Calculated properties

We ran HSE on MnFe2Al3 (P4/mmm) (8 GPa) and found that its density of electronic states g(E) within roughly 0.2 eV on either side of the Fermi level is 0.322 states/eV per atom and its spin polarization around the Fermi energy is -28.37 %.
We ran DFT-LDA on CoIrGe2Si2 (R-3m) and found that its density of electronic states g(E) within roughly 0.2 eV on either side of the Fermi level is 0.383 states/eV per atom.
We ran r²SCAN on Sr2GaO4 (I4/mmm) (remark: doubtful: the average over energy may be far from the value at the Fermi level itself, and can even change the other way) and found that its density of electronic states g(E) within roughly 0.2 eV on either side of the Fermi level is 1.349 states/eV per atom.
We ran revTPSS on ZrTiVN3 (P3m1) (+0.8% biaxial strain in the (0001) plane) and found that its density of electronic states g(E) within roughly 0.2 eV on either side of the Fermi level is 0.529 states/eV per atom, its strain energy Es is 1.530 meV per atom and its avg. in-plane stress (+ = tension) is 3.561 GPa.
When Nb3Au2 (I4/mmm) (under uniaxial strain of +3% in the [100] direction, other dimensions fixed) is calculated with GGA-PBEsol, the density of electronic states g(E) within roughly 0.2 eV on either side of the Fermi level is 0.682 states/eV per atom, the strain energy Es is 11.94 meV per atom and the uniaxial stress (tension positive) is 7.104 GPa.
When ordered Ba0.5Sr0.5 (Pm-3m) is calculated with r²SCAN, the density of electronic states g(E) within roughly 0.2 eV on either side of the Fermi level is 1.449 states/eV per atom, the average Fermi velocity is 2.696 10⁵ m/s, the G_Hill is 5.36 GPa, the Hill-averaged Young's modulus is 13.58 GPa, the elastic constant C11 is 12.73 GPa and the elastic constant C12 is 8.27 GPa.
When the BaPd2Au (11-20) surface (R-3m) (4.6 Å thick) is calculated with GGA-PBEsol, the density of electronic states g(E) within roughly 0.2 eV on either side of the Fermi level is 0.531 states/eV per atom.
When LaAuAl (P-6m2) is calculated with r²SCAN, the density of electronic states g(E) within roughly 0.2 eV on either side of the Fermi level is 0.796 states/eV per atom and the average Fermi velocity is 3.552 10⁵ m/s.